r²SCAN+U gives tetragonal CrCoCuO₄ (#91) (at 300 K) a lattice thermal conductivity (a) of 7.7 W/(m K), a lattice thermal conductivity (b) of 7.7 W/(m K) and a lattice thermal conductivity (c) of 6.5 W/(m K). hybrid DFT (HSE06) gives trigonal ZrHf₂CN₂ (#156) a lowest optical phonon at the zone centre (negative if imaginary) of 103.1 cm⁻¹. RS-DDH predicts that SiO2 (I41/amd) (started as I41/amd) has a calculated band gap of 10.89 eV. When SiO2 (phase not stated) is measured, the band gap is 9.0 eV (300 K). DFT (PBEsol) predicts that monoclinic ordered CaTiSn₀.₅Si₀.₅O₅ (#5) (remark: doubtful: the cell and its end members may not have kept one structure) has an energy of mixing from CaTiSiO5 and CaTiSnO5 in the C2/c structure of 11.93 meV/atom. DFT (r2SCAN) gives tetragonal LaCm₃Co₈ (#115) a largest atomic moment of 7.02 μB, a magnetisation of 0.77 T, a size of the spin polarisation at Fermi level of 63 % and a lead of parallel spins over the best other order of 12 meV per magnetic atom. DFT (r2SCAN) predicts that Sc3RhZn8 (R3m) has a unscreened plasma energy of free electrons of 2.56 eV, a least unscreened plasma energy over polarisations of 1.67 eV, a lowest plasmon of 13.63 eV, a plasmonic quality −ε1/ε2 at 633 nm of 0.14, a sunlight absorbed by an opaque piece of 42 % and a daylight through a 10 nm film of 26 %. Boltzmann equation in r²SCAN gives rhombohedral CoY₃O₆ (#148) (temperature: 300, grain: 20) a mean lattice thermal conductivity at 300 K by the Boltzmann equation in r2SCAN of 11.64 W/(m K), a lattice thermal conductivity in its worst direction at 300 K by the Boltzmann equation in r2SCAN of 9.27 W/(m K), a ratio of the best direction's lattice thermal conductivity to the worst's at 300 K by the Boltzmann equation in r2SCAN of 1.38, a mean width of the phonons, as a share of their frequency, at 300 K by the Boltzmann equation in r2SCAN of 1.21 %, a share of the lattice thermal conductivity that is tunnelling between modes at 300 K by the Boltzmann equation in r2SCAN of 3.29 % and a mean lattice thermal conductivity in r2SCAN at 300 K in grains of 20 nm of 3.32 W/(m K). DFT (r2SCAN) gives rhombohedral BaGeF₆ (#166) a mean electron effective mass of 0.60 electron masses.